monoclinic TaBiOF6 (P21) was studied in HSE06, on the structure from r2SCAN, of the electrons alone, at long wavelengths, where its birefringence in HSE06 equals 0.174 and its refractive index in HSE06 equals 1.643.